{"formula": "scheelite-type UGeO4", "xc": "r2SCAN+U", "magnetic moment [μB/formula unit]": 0.00}
{"formula": "Fe2In3Ga3S12", "sg": "P63", "xc": "DFT (r2SCAN)", "net moment per formula unit [μB]": 0.00}
{"formula": "CoPt3", "sg": "Pm-3m", "xc": "DFT (r2SCAN)", "magnetic moment [μB/formula unit]": 3.05}
{"formula": "Na2ZnP2O7", "sg": "P42/mnm", "xc": "DFT (r2SCAN)", "total spin moment [μB/formula unit]": 0.00}
{"formula": "La2MnSn", "sg": "R3m", "xc": "DFT (r2SCAN)", "remark": "not the ground state", "net moment per formula unit [μB]": 2.88}
{"formula": "CdMn2NAs", "sg": "Cmcm", "xc": "optB88-vdW", "total magnetic moment per formula unit [μB]": 0.00}
{"formula": "Cd4ZnS5", "sg": "R3m", "xc": "DFT (r2SCAN)", "net moment per formula unit [μB]": 0.00}
{"formula": "Ag5Fe3In2S10", "sg": "Pm", "xc": "r2SCAN+rVV10", "total spin moment [μB per formula unit]": 0.00}
{"formula": "MgHgMn2Te4", "sg": "R3m", "xc": "PBE0", "remark": "not the ground state", "net moment per formula unit [μB]": 10.0}
{"formula": "IrRh2Co4", "sg": "C2/m", "xc": "DFT (LDA)", "remark": "another spin order may be lower", "net magnetic moment per formula unit [μB]": 6.07}
{"formula": "Sc3P", "sg": "Pnma", "xc": "DFT (PBE)", "net magnetic moment [μB/formula unit]": 0.00}
{"formula": "Tl2Mg12Zn12Te13Se13", "sg": "P1", "xc": "HSEsol", "magnetic moment [μB per formula unit]": 0.00}
{"formula": "MgNdNi2P2", "sg": "P-3m1", "xc": "PBEsol+U", "remark": "another spin order may be lower", "magnetic moment [μB per formula unit]": 3.13}
{"formula": "LaHfAsS2", "sg": "Pnma", "xc": "r2SCAN+rVV10", "net magnetic moment [μB/formula unit]": 0.00}
{"formula": "Cs4NiAu2O2", "sg": "I4/mmm", "xc": "DFT (PBE)", "net magnetic moment [μB per formula unit]": 0.00}
{"formula": "Cu3ZnV4O14", "sg": "P1", "xc": "r2SCAN+U", "total spin moment [μB/formula unit]": 1.00}
{"formula": "LuNi2B2C", "sg": "I4/mmm", "xc": "r2SCAN+D4", "total magnetic moment [μB per formula unit]": 0.00}
{"formula": "Co5PtNi2", "sg": "I4/mmm", "xc": "DFT (PBEsol)", "remark": "another spin order may be lower", "total magnetic moment per formula unit [μB]": 10.13}
{"formula": "Ni7PdS16", "sg": "R-3", "xc": "DFT (r2SCAN)", "magnetic moment [μB per formula unit]": 0.00}
{"formula": "MgBe2H6", "sg": "F222", "xc": "DFT (r2SCAN)", "net magnetic moment per formula unit [μB]": 0.00}
{"formula": "NaLiCO3", "sg": "P-62m", "xc": "HSE06+D3", "net moment [μB/formula unit]": 0.00}
{"formula": "Nb2Ni3Ge", "sg": "P63/mmc", "xc": "DFT (r2SCAN)", "total spin moment per formula unit [μB]": 3.11}
{"formula": "Hf2ReB2", "sg": "P4/mbm", "xc": "DFT (PBEsol)", "magnetic moment [μB per formula unit]": 0.00}
{"formula": "CdI2-type VI2", "sg": "P-3m1", "xc": "DFT (LDA)", "remark": "other calculations of this phase find no net moment", "total spin moment [μB per formula unit]": 3.0}